{"compound": "zinc-blende GaSb", "space_group": "F-43m", "system": "Zn on Ga's site next to a vacancy of Ga", "method": "HSE06", "charge-state transition level (−3/−2) referenced to the VBM [eV]": 0.45, "charge-state transition level (−3/−2) under the CBM [eV]": 0.30, "charge-state transition level (−4/−3) referenced to the VBM [eV]": 0.74, "charge-state transition level (−4/−3) under the CBM [eV]": 0.02}
{"compound": "CaCN₂", "space_group": "R3̄m", "system": "Ca self-interstitial", "method": "r2SCAN with HSE06 band edges", "remark": "further charges may be stable", "charge-state transition level (+1/+2) referenced to the VBM [eV]": 2.49, "charge-state transition level (+1/+2) under the CBM [eV]": 2.33, "charge-state transition level (0/+1) referenced to the VBM [eV]": 3.03, "charge-state transition level (0/+1) under the CBM [eV]": 1.79}
{"compound": "CdAlAsSe", "space_group": "R3m", "system": "C on As's site", "method": "DD-RSH-CAM", "charge-state transition level (−1/0) referenced to the VBM [eV]": 0.07, "charge-state transition level (−1/0) under the CBM [eV]": 2.27}
{"compound": "Ca₄As₃", "space_group": "Pbam", "system": "P on the As site, site 8i at 0.16 0.18 0.23", "method": "HSE06", "charge-state transition level (0/+2) referenced to the VBM [eV]": 0.24, "charge-state transition level (0/+2) under the CBM [eV]": 0.89}
{"compound": "Ag₂CuAsO₄", "space_group": "P1", "system": "H at an interstitial site", "method": "r2SCAN with HSE06 band edges", "charge-state transition level (0/+1) referenced to the VBM [eV]": 0.99, "charge-state transition level (0/+1) under the CBM [eV]": 0.11}
{"compound": "Sr₄Bi₂O", "space_group": "I4/mmm", "system": "Bi vacancy defect", "method": "DD-RSH-CAM", "remark": "By its imaginary polar vibration the perfect crystal would distort at 0 K, and these numbers are for the undistorted form", "charge-state transition level (+1/+2) referenced to the VBM [eV]": 0.58, "charge-state transition level (+1/+2) under the CBM [eV]": 0.94, "charge-state transition level (0/+1) referenced to the VBM [eV]": 1.52, "charge-state transition level (0/+1) under the CBM [eV]": 0.00}
{"compound": "Sr₂InTaO₆", "space_group": "C2/m", "system": "Co on the Ta site", "method": "HSE06", "charge-state transition level (−3/−2) referenced to the VBM [eV]": 3.06, "charge-state transition level (−3/−2) under the CBM [eV]": 2.67}
{"compound": "MgSnO₃", "space_group": "R3c", "system": "Sn self-interstitial", "method": "HSE06", "charge-state transition level (+3/+4) referenced to the VBM [eV]": 3.51, "charge-state transition level (+3/+4) under the CBM [eV]": 0.63}
{"compound": "Zn7P10", "space_group": "Fdd2", "system": "Si on P's site, site 16b at 0.05 0.37 0.6", "method": "HSE06", "remark": "further charges may be stable", "charge-state transition level (−1/+1) referenced to the VBM [eV]": 0.49, "charge-state transition level (−1/+1) under the CBM [eV]": 1.63}
{"compound": "ScWN₃", "space_group": "R3c", "system": "N self-interstitial", "method": "HSE06", "charge-state transition level (+1/+5) referenced to the VBM [eV]": 1.78, "charge-state transition level (+1/+5) under the CBM [eV]": 0.66, "charge-state transition level (−1/+1) referenced to the VBM [eV]": 1.90, "charge-state transition level (−1/+1) under the CBM [eV]": 0.54}
{"compound": "BaSr3O4", "space_group": "Cmmm", "system": "interstitial H", "method": "HSE06", "charge-state transition level (−1/+1) referenced to the VBM [eV]": 3.15, "charge-state transition level (−1/+1) under the CBM [eV]": 1.02}
{"compound": "Ac₃Si₂S₈I", "space_group": "C2/c", "system": "Si-on-S antisite, site 8f at 0.22 0.43 0.41", "method": "HSE06", "remark": "further charges may be stable", "charge-state transition level (+2/+4) referenced to the VBM [eV]": 1.14, "charge-state transition level (+2/+4) under the CBM [eV]": 2.86, "charge-state transition level (+1/+2) referenced to the VBM [eV]": 1.40, "charge-state transition level (+1/+2) under the CBM [eV]": 2.60, "charge-state transition level (0/+1) referenced to the VBM [eV]": 1.51, "charge-state transition level (0/+1) under the CBM [eV]": 2.50}
{"compound": "HgBeSe₂", "space_group": "Pna2₁", "system": "Se vacancy defect, site 4a at 0.11 0.15 0.6", "method": "r2SCAN with HSE06 band edges", "charge-state transition level (0/+2) referenced to the VBM [eV]": 0.73, "charge-state transition level (0/+2) under the CBM [eV]": 1.19, "charge-state transition level (−2/0) referenced to the VBM [eV]": 1.65, "charge-state transition level (−2/0) under the CBM [eV]": 0.27}
{"compound": "MgHg₂CdTe₄", "space_group": "I4̄2m", "system": "Li on the Mg site", "method": "HSE06", "remark": "further charges may be stable", "charge-state transition level (−1/+1) referenced to the VBM [eV]": 0.12, "charge-state transition level (−1/+1) under the CBM [eV]": 0.99}
{"compound": "Li8N2Se", "space_group": "I41md", "system": "Fe on Li's site, site 4a at 0 0 0.42", "method": "DD-RSH-CAM", "charge-state transition level (+1/+2) referenced to the VBM [eV]": 1.49, "charge-state transition level (+1/+2) under the CBM [eV]": 2.25, "charge-state transition level (0/+1) referenced to the VBM [eV]": 2.68, "charge-state transition level (0/+1) under the CBM [eV]": 1.06}
{"compound": "LaSiBO5", "space_group": "P31", "system": "F on O's site, site 3a at 0.55 0.4 0.67", "method": "HSE06", "remark": "further charges may be stable", "charge-state transition level (−1/+1) referenced to the VBM [eV]": 5.02, "charge-state transition level (−1/+1) under the CBM [eV]": 2.16}
{"compound": "SrP₃", "space_group": "C2/m", "system": "Si on the P site, site 4i at 0.42 0 0.13", "method": "DD-RSH-CAM", "charge-state transition level (−1/0) referenced to the VBM [eV]": 0.04, "charge-state transition level (−1/0) under the CBM [eV]": 0.94}
{"compound": "Mg₂Si₂AsP₃", "space_group": "C2", "system": "Mg vacancy defect", "method": "r2SCAN with HSE06 band edges", "charge-state transition level (−2/−1) referenced to the VBM [eV]": 0.96, "charge-state transition level (−2/−1) under the CBM [eV]": 0.97}
{"compound": "CuMgInTe3", "space_group": "Cm", "system": "interstitial H", "method": "r2SCAN+rVV10 with HSE06 band edges", "charge-state transition level (−1/+1) referenced to the VBM [eV]": 0.64, "charge-state transition level (−1/+1) under the CBM [eV]": 0.78}
{"compound": "BiSnBS₄", "space_group": "P2₁", "system": "Bi vacancy defect", "method": "r2SCAN+rVV10 with HSE06 band edges", "remark": "further charges may be stable", "charge-state transition level (−1/+1) referenced to the VBM [eV]": 0.66, "charge-state transition level (−1/+1) under the CBM [eV]": 1.40, "charge-state transition level (−3/−1) referenced to the VBM [eV]": 0.93, "charge-state transition level (−3/−1) under the CBM [eV]": 1.12}
{"compound": "Ge₂SiS₄", "space_group": "P2₁/c", "system": "H at an interstitial site", "method": "HSE06", "charge-state transition level (−1/+1) referenced to the VBM [eV]": 1.58, "charge-state transition level (−1/+1) under the CBM [eV]": 1.46}
{"compound": "monoclinic HfO₂", "system": "N on the O site adjacent to Li at an interstitial site", "method": "HSE06", "charge-state transition level (+2/+3) referenced to the VBM [eV]": 1.42, "charge-state transition level (+2/+3) under the CBM [eV]": 4.27, "charge-state transition level (0/+2) referenced to the VBM [eV]": 1.43, "charge-state transition level (0/+2) under the CBM [eV]": 4.25}
{"compound": "cubic In₂O₃", "system": "F on the O site adjacent to Mg on the In site", "method": "PBE0", "charge-state transition level (0/+1) referenced to the VBM [eV]": 0.74}
{"compound": "Mg2SnGeN4", "space_group": "Pmn21", "system": "Mg on Sn's site", "method": "r2SCAN with HSE06 band edges", "charge-state transition level (−2/−1) referenced to the VBM [eV]": 1.59, "charge-state transition level (−2/−1) under the CBM [eV]": 1.14}